Calculated properties

- Sr2Al2O5 (No. 9): r²SCAN total magnetic moment 0.00 μB/formula unit